DFT (r2SCAN) predicts that Zr₅InSi₃ (P6₃/mcm) (remark: metallic, and in good metals electrons carry most of the heat) has a B/G ratio of 2.67, a longitudinal wave speed cL of 5.46 km/s, a vt of 2.73 km/s, an average sound speed v_avg of 3.06 km/s, a Debye temperature of 340 K and a κph,min of 0.85 W m⁻¹ K⁻¹.
DFT (r2SCAN) predicts that Mg₆ZnIn₂ (P6̄2m) (remark: metallic, and in good metals electrons carry most of the heat) has a B/G ratio of 2.70, a longitudinal wave speed cL of 4.32 km/s, a vt of 2.15 km/s, an average sound speed v_avg of 2.41 km/s, a Debye temperature of 259 K and a κph,min of 0.62 W m⁻¹ K⁻¹.
r²SCAN+U gives BiMn₃(BO₃)₄ (C2) a B/G ratio of 2.53, a longitudinal wave speed cL of 6.76 km/s, a vt of 3.44 km/s, an average sound speed v_avg of 3.86 km/s, a Debye temperature of 528 K and a κph,min of 1.6 W m⁻¹ K⁻¹.
DFT (r2SCAN) predicts that InNb3S6 (P63/mcm) (remark: metallic, and in good metals electrons carry most of the heat) has a B/G ratio of 1.24, a longitudinal wave speed cL of 4.36 km/s, a vt of 2.72 km/s, an average sound speed v_avg of 3.00 km/s, a Debye temperature of 329 K and a κph,min of 0.74 W m⁻¹ K⁻¹.
r²SCAN+rVV10 gives Pb2SiSe4 (P21/c) a B/G ratio of 1.78, a longitudinal wave speed cL of 2.38 km/s, a vt of 1.35 km/s, an average sound speed v_avg of 1.50 km/s, a Debye temperature of 147 K and a κph,min of 0.30 W m⁻¹ K⁻¹.
r²SCAN+rVV10 gives La₂AsP (P4/mmm) a B/G ratio of 1.60, a longitudinal wave speed cL of 4.96 km/s, a vt of 2.89 km/s, an average sound speed v_avg of 3.21 km/s, a Debye temperature of 312 K and a κph,min of 0.64 W m⁻¹ K⁻¹.
DFT (r2SCAN) predicts that Y2Co2Al (C2/c) (remark: metallic, and in good metals electrons carry most of the heat) has a B/G ratio of 2.50, a longitudinal wave speed cL of 4.72 km/s, a vt of 2.41 km/s, an average sound speed v_avg of 2.70 km/s, a Debye temperature of 303 K and a κph,min of 0.75 W m⁻¹ K⁻¹.
DFT (r2SCAN) predicts that MgNi4Al3 (P4/mmm) (remark: metallic, and in good metals electrons carry most of the heat) has a B/G ratio of 2.01, a longitudinal wave speed cL of 6.42 km/s, a vt of 3.51 km/s, an average sound speed v_avg of 3.92 km/s, a Debye temperature of 505 K and a κph,min of 1.4 W m⁻¹ K⁻¹.
DFT (r2SCAN) predicts that Rb₂CdCr₂O₈·2H₂O (P1̄) has a B/G ratio of 2.62, a longitudinal wave speed cL of 3.78 km/s, a vt of 1.90 km/s, an average sound speed v_avg of 2.13 km/s, a Debye temperature of 265 K and a κph,min of 0.73 W m⁻¹ K⁻¹.
DFT (r2SCAN) gives ErPtAs (P6₃/mmc) (remark: metallic, and in good metals electrons carry most of the heat) a B/G ratio of 2.62, a longitudinal wave speed cL of 3.94 km/s, a vt of 1.98 km/s, an average sound speed v_avg of 2.22 km/s, a Debye temperature of 245 K and a κph,min of 0.60 W m⁻¹ K⁻¹.
DFT (r2SCAN) predicts that Sr5Cr2N6 (C2/c) has a B/G ratio of 2.13, a longitudinal wave speed cL of 5.44 km/s, a vt of 2.92 km/s, an average sound speed v_avg of 3.26 km/s, a Debye temperature of 378 K and a κph,min of 0.95 W m⁻¹ K⁻¹.
DFT (r2SCAN) predicts that La₄MgAg₃ (Pmmm) (remark: metallic, and in good metals electrons carry most of the heat) has a B/G ratio of 2.83, a longitudinal wave speed cL of 3.29 km/s, a vt of 1.61 km/s, an average sound speed v_avg of 1.81 km/s, a Debye temperature of 176 K and a κph,min of 0.39 W m⁻¹ K⁻¹.
DFT (r2SCAN) predicts that Bi₂₅O₃₈ (P1) has a B/G ratio of 1.44, a longitudinal wave speed cL of 2.98 km/s, a vt of 1.79 km/s, an average sound speed v_avg of 1.98 km/s, a Debye temperature of 227 K and a κph,min of 0.54 W m⁻¹ K⁻¹.
DFT (r2SCAN) predicts that MgFeCoP₂ (I4̄m2) (remark: metallic, and in good metals electrons carry most of the heat) has a B/G ratio of 1.77, a longitudinal wave speed cL of 7.48 km/s, a vt of 4.24 km/s, an average sound speed v_avg of 4.72 km/s, a Debye temperature of 604 K and a κph,min of 1.6 W m⁻¹ K⁻¹.
DFT (r2SCAN) predicts that CaBiRuO₆ (P3̄1c) has a B/G ratio of 2.10, a longitudinal wave speed cL of 5.22 km/s, a vt of 2.82 km/s, an average sound speed v_avg of 3.14 km/s, a Debye temperature of 391 K and a κph,min of 1.1 W m⁻¹ K⁻¹.
r²SCAN+U gives Na₄NiTeO₆ (P1̄) a B/G ratio of 1.50, a longitudinal wave speed cL of 5.96 km/s, a vt of 3.54 km/s, an average sound speed v_avg of 3.92 km/s, a Debye temperature of 518 K and a κph,min of 1.4 W m⁻¹ K⁻¹.